DFT results

Al3Sb3Y10 (space group P-62m) by r2SCAN -> modulus of rigidity (G) 45.5 GPa, Young's modulus of elasticity 110 GPa, Poisson ratio (ν) 0.21, density 5.01 g/cm3, incompressibility K 62.8 GPa, universal anisotropy factor A_U 0.06
ordered Sc0.625In0.375N (space group Pmmm) by OFR2 -> mean atomic volume 11.8 Å³ per atom
SbTe2Se6 (space group C2/m), (40-1) surface, ending in Se over Te, Se, Se and Sb by r2SCAN+rVV10 -> surface formation energy 0.42 J/m²
La2Pt4GaSn3 (space group P-4m2) by r2SCAN -> Drude plasma energy ħΩ_p 4.11 eV, Fermi velocity v_F (rms) 5.27 ×10⁵ m/s, ρλ 16.2 ×10⁻¹⁶ Ω m², plasma frequency along the direction where it is lowest 2.22 eV, plasma frequency along the direction where it is highest 4.78 eV, ρλ product along the best axis 12.1 ×10⁻¹⁶ Ω m²
Sc4Sn3 (space group I-43d) by r2SCAN -> ε_2^inter(0.5 eV) 26, ε_2^inter(0.75 eV) 39, ε_2^inter(1 eV) 40, ε_2^inter(1.25 eV) 27, ε_2^inter(1.5 eV) 23, ε_2^inter(2 eV) 18
Ni2O8Si2Ti (space group P2_1/c) by r2SCAN+U -> modulus of rigidity (G) 68 GPa, Young's modulus of elasticity 171 GPa
Co2Ti2Zr (space group I4/mmm) by r2SCAN -> nearest-neighbour spacing d(Co–Co) 2.16 Å, minimum Ti–Co interatomic distance 2.41 Å, minimum Zr–Co interatomic distance 3.07 Å
Ir2O3 (space group R-3c) by the RPA on formation and cohesion (on r2SCAN's orbitals) -> E_coh (RPA) 4.79 eV atom⁻¹, formation energy in the random phase approximation -0.42 eV atom⁻¹
BaSr3Cl4Br4 (space group I4mm) by HSE06 -> calculated VBM–CBM gap 5.42 eV
AgCuSiTe4Zn (space group I-4) by r2SCAN+rVV10 -> dE_g/dP 48.6 meV/GPa, calculated slope of E_g versus the natural logarithm of volume -2.68 eV, calculated derivative of the smallest direct gap with respect to ln V -2.68 eV, incompressibility K 55.0 GPa
Al0.25Ga0.75N–In0.125Al0.875N heterointerface, coherently strained to (0001)-oriented ZnO by HSE06 with spin–orbit coupling -> band offset CBM(second layer) − CBM(first layer) 0.397 eV, calculated band gap E_g of the first layer 3.445 eV, calculated band gap E_g of the second layer 4.152 eV
ScZn5Zr2 (space group I4/mmm) by r2SCAN -> minimum Sc–Zn interatomic distance 2.73 Å, nearest-neighbour spacing d(Zn–Zn) 2.73 Å, minimum Zr–Zn interatomic distance 2.81 Å
AlB2-type B2Ti (space group P6/mmm), Bi atom occupying a Ti lattice site, 1 in 8 by optB88-vdW (remark: doubtful: it includes the strain energy of another functional's geometry) -> substitution energy E_sub 10.18 eV
N4S3Th4 (space group Amm2) by HSE06 -> calculated E_g (direct) 2.86 eV, bandgap calculated with spin–orbit coupling (SOC) 2.65 eV
Mg8Sn (space group I4/mmm) by r2SCAN -> ΔH_f -0.04 eV atom⁻¹
Cu2GeSe3 (space group Cc), electron transport by HSE06 with spin–orbit coupling -> largest ratio of power factor to scattering time at 300 K 5.5 ×10¹⁰ W/(m K² s), largest ratio of power factor to scattering time at 600 K 17 ×10¹⁰ W/(m K² s), largest ratio of power factor to scattering time at 900 K 28 ×10¹⁰ W/(m K² s)